* HfZrO4 in Pc, Al on Hf's site next to Sc on Hf's site, an ordered alloy: DFT-HSE06 (remark: the host may rearrange around Al_Hf–Sc_Hf(+1)) net spin moment (charge +1) 1 μB
* ZB GaAs, nearest-neighbor O_As–Se_As pair: DFT-HSE06 net spin moment (charge +2) 0 μB
* c-Si, nearest-neighbor Au_Si–P_Si pair: DFT-HSE06 (remark: another spin is within 0.1 eV) net spin moment (charge 0) 2 μB
* alpha-quartz SiO2 in P3221, Mg on Si's site next to interstitial Na: DFT-HSE06 (remark: the host may rearrange around Mg_Si–Na_i(+2)) net spin moment (charge +2) 1 μB
* sapphire (Al2O3), nearest-neighbor Zn_Al–v_O pair: DFT-HSE06 net spin moment (charge +2) 1 μB, net spin moment (charge +1) 0 μB, net spin moment (charge 0) 1 μB, net spin moment (charge -1) 0 μB
* m-HfO2, nearest-neighbor Sr_Hf–Zr_Hf pair: DFT-HSE06 (remark: the host may rearrange around Sr_Hf–Zr_Hf(+2)) net spin moment (charge +2) 2 μB
* rhombohedral perovskite LaAlO3, nearest-neighbor F_O–N_O pair: DFT-HSE06 net spin moment (charge +5) 1 μB, net spin moment (charge +4) 0 μB, net spin moment (charge +1) 1 μB, net spin moment (charge 0) 0 μB
* beta-Si3N4 in No. 176, Al_Si: DFT-HSE06 net spin moment (charge 0) 1 μB, net spin moment (charge -1) 0 μB
* β-Ga2O3, nearest-neighbor Ge_Ga–In_Ga pair: DFT-HSE06 net spin moment (charge +1) 0 μB
* monoclinic ZrO2 in No. 14, nearest-neighbor Ca_Zr–La_Zr pair: DFT-HSE06 (remark: the host may rearrange around Ca_Zr–La_Zr(-1)) net spin moment (charge -1) 0 μB
* 3C-SiC in F-43m, Be on Si's site: DFT-HSE06 (remark: another spin is within 0.1 eV) net spin moment (charge 0) 2 μB
* zinc-blende InP, nearest-neighbor v_In–v_P pair: DFT-HSE06 net spin moment (charge +1) 1 μB, net spin moment (charge 0) 0 μB, net spin moment (charge -2) 0 μB